First-principles data

r2SCAN+U+rVV10 run on potassium thallium iron chloride KTlFe2Cl8 (C2/m) finished: effective mass of holes at an angle of 3° to [101] = 3.3 m₀, mh* along b = 6.5 m₀, hole effective mass along [10−1] = 14 m₀
DFT-r2SCAN run on full-Heusler AlFeCo2 finished: calculated bandgap energy = 0.00 eV
r2SCAN+U run on lanthanum cobalt oxide LaCo3O6 (C2/m), 300 K finished: phonon thermal conductivity along the a axis = 44 W/(m·K), b-axis lattice thermal conductivity = 35 W/(m·K), lattice thermal conductivity along [001] = 14 W/(m·K)
r2SCAN+rVV10 run on manganese scandium sulfide Mn2Sc2S5 (P2/m) finished: mean atomic volume = 19.9 Å³/atom
r2SCAN+rVV10 run on La6Sb2PSe3 (C2/m) finished: ρλ product along the least favorable axis = 35.5 ×10⁻¹⁶ Ω m²
r2SCAN+rVV10 shifted to the HSE06 gap run on HgGeBr2 (R3m) finished: calculated energy difference ΔE (absorption onset minus band gap) = 0.83 eV, direct optical absorption onset E_onset at 10 μm⁻¹ = 3.09 eV, α_dir(589 nm) = 0.00 per μm, ideal solar cell efficiency η (thickness L = 0.5 μm, direct absorption) = 5.2 %
DFT-HSE06 run on Zr4Si2CN (P-3m1) finished: lowest optical-branch frequency at the BZ center (negative for an imaginary mode) = 88.33 cm^-1
DFT-HSE06 run on Mg-Ir-Rh-Al compound MgIrRhAl (F-43m), neutral vacancy on the Mg sublattice, 32 atoms per supercell finished: electronic DOS in a window of about ±0.4 eV centered on the Fermi energy = 0.287 states/eV per atom
r2SCAN with HSE06 band edges run on CaWO4 (I41/a), La on Ca's site (remark: further charges may be stable) finished: (+1/0) defect level above the top of the valence band = 4.46 eV, (+1/0) defect level below the bottom of the conduction band = 1.23 eV
DFT-r2SCAN run on Pr4N2Se3 (C2/c) (remark: 4f levels left out) finished: ΔE_hull = 0.0 meV per atom, crystal density = 6.16 g/cm^3
r2SCAN with HSE06 band edges run on monoclinic Cu2SiS3, vacancy on the S sublattice, 4a (0.37, 0.42, 0.12) (remark: further charges may be stable) finished: emission linewidth at 300 K for hole capture by the -1 charge state = 0.29 eV
DFT-r2SCAN run on BaRuO3 (P3m1) finished: energy separation to the next valence band of the same spin = 0.03 eV
DFT-r2SCAN run on yttrium gold sulfide Y3AuS6 (P-1), 300 K finished: Λ_median of heat-carrying phonons = 52 nm, median group velocity of heat-carrying phonons = 2.3 km s⁻¹, median lifetime of the phonons responsible for heat conduction = 19 ps
DFT-r2SCAN run on lead cadmium fluoride Pb3CdF8 (Pm-3m) finished: principal EFG component Vzz at the Pb site = 3.15 ×10²¹ V/m², EFG asymmetry parameter η at the Pb site = 0.00, principal EFG component Vzz at the Cd site = 0.00 ×10²¹ V/m², principal EFG component Vzz at the F site = 2.42 ×10²¹ V/m², EFG asymmetry parameter η at the F site = 0.00
DFT-HSE06 run on CaZr2TeO8 (Cmmm), +3% biaxial strain in the (001) plane finished: calculated bandgap energy = 3.66 eV
r2SCAN+rVV10 with HSE06 band edges run on stannite HgCu2SiTe4 (I-42m), Cu antisite on the Hg site, in the growth limit that most favours this defect finished: energy of formation for net charge 0 with the electron chemical potential at the VBM = 0.51 eV, energy of formation for net charge -1 with the electron chemical potential at the VBM = 0.53 eV
r2SCAN+U run on calcium lanthanum vanadium oxide CaLa2VO6 (P21/c) finished: elastic modulus c11 = 242 GPa, elastic modulus c12 = 129 GPa, elastic modulus c13 = 101 GPa, elastic modulus c22 = 208 GPa, elastic modulus c23 = 87.2 GPa, elastic modulus c33 = 229 GPa
r2SCAN+rVV10 run on Sn(100) [I41/amd] on top of TlSbTe2(01-12) [R-3m] (remark: this method failed a lab check: work of separation) finished: interface separation energy = 0.491 J m⁻²
DFT-r2SCAN run on CaNi4O8 (R-3m), Ni 2p core level, reference: NiAl, in space group 221 finished: initial-state core-level shift = 1.43 eV
DFT-r2SCAN run on lanthanum scandium selenide LaScSe2 (R-3m), (11-20) surface, 4.0 Å thick film finished: average nearest-neighbor distance = 2.670 Å, extent of the slab's atomic coordinates along the surface normal = 2.412 Å, shortest interatomic contact = 2.586 Å
DFT-r2SCAN run on Pd-Cu-Zn compound Pd3CuZn4 (P4/mmm) finished: average Bader volume of Pd = 16.7 Å^3, average Bader volume of Cu = 12.8 Å^3, average Bader volume of Zn = 11.4 Å^3
r2SCAN+rVV10 run on thallium indium actinium bromide TlIn2AcBr6 (R3) finished: average Bader volume of Tl = 33.2 Å^3, average Bader volume of In = 32.7 Å^3, average Bader volume of Ac = 26.8 Å^3, average Bader volume of Br = 39.0 Å^3
r2SCAN+U+rVV10 run on MnGa2Br6 (C2/c) finished: calculated minimum direct band gap = 2.73 eV
DFT-r2SCAN run on titanium cobalt gallium germanide Ti2Co4GaGe (R-3m) (remark: metallic, and in good metals electrons carry most of the heat) finished: bulk modulus divided by modulus of rigidity = 1.97, longitudinal speed of sound = 6.36 km s⁻¹, shear wave velocity = 3.50 km s⁻¹, Debye-averaged speed of sound = 3.90 km s⁻¹, Debye characteristic temperature = 505 K, lower limit of lattice thermal conductivity = 1.4 W/(m·K)
DFT-r2SCAN run on InGa3Al (C2/m) finished: unscreened intraband plasma energy = 6.68 eV, minimum Drude plasma frequency over polarization directions = 6.11 eV, lowest plasmon frequency = 13.12 eV, plasmonic quality factor −ε1/ε2 at 633 nm = 1.2, solar absorptance of an opaque sample = 16 %, visible light transmission (VLT) through a 10 nm film = 9 %
DFT-r2SCAN run on Sc4Pd2Al (R-3m) finished: B0 = 87 GPa
r2SCAN+rVV10 run on francium americium telluride FrAmTe2 (R-3m) finished: per-atom electron population of the occupied Am(6d) states = 1.9, per-atom electron population of the occupied Am(5f) states = 6.5, centroid of the occupied Am 5f PDOS (EF = 0) = -0.70 eV, per-atom electron population of the occupied Te(5s) states = 1.7, centroid of the occupied Te 5s PDOS (EF = 0) = -10.25 eV, per-atom electron population of the occupied Te(5p) states = 4.6
DFT-HSE06 run on cesium potassium tin chloride Cs2KSn2Cl7 (I4/mmm) finished: calculated bandgap energy = 1.89 eV
DFT-r2SCAN run on K3TaSe3S (Cm) finished: mean atomic volume = 32.7 Å³/atom
DFT-r2SCAN run on Gd3Cu4Ge4 (Immm) finished: per-atom electron population of the occupied Gd(5d) states = 2.3, centroid of the occupied Gd 5d PDOS (EF = 0) = -2.73 eV, per-atom electron population of the occupied Gd(4f) states = 7.0, centroid of the occupied Gd 4f PDOS (EF = 0) = -5.17 eV, per-atom electron population of the occupied Cu(3d) states = 9.7, centroid of the occupied Cu 3d PDOS (EF = 0) = -3.21 eV
r2SCAN + spin-orbit coupling run on calcium arsenide CaAs (P-62m), negative charge carriers (e⁻) (remark: The undoped crystal's own electrons and holes change the coefficient by 10 μV/K or more up to 10¹⁹ per cm³ at 300 K, up to 10²⁰ at 600 K and up to 10²⁰ at 900 K, and the second set's often at heavier doping and lower temperature too. Those values hang on the gap, and on giving electrons and holes the same relaxation time. r2SCAN can close a real gap. HSE06 gives these bands a gap of 0.27 eV) finished: maximum S²σ/τ at 300 K for abs(S) ≥ 100 μV/K = 19 ×10¹⁰ W/(m K² s), maximum S²σ/τ at 600 K for abs(S) ≥ 100 μV/K = 54 ×10¹⁰ W/(m K² s)
DFT-PBEsol run on CuSiAsS (R3m) finished: mean atomic volume = 18.8 Å³/atom